Computed values

With rev-vdW-DF2, we obtain for HfVSe2Te2 in P3m1 a formation enthalpy of -0.76 eV/atom.
With HSE06 with r2SCAN's spin-orbit shift, we obtain for monolayer CdBr<sub>2</sub> stacked on monolayer HfSe<sub>2</sub> a calculated bandgap of HfSe<sub>2</sub> of 1.13 eV and a calculated bandgap of CdBr<sub>2</sub> of 4.38 eV.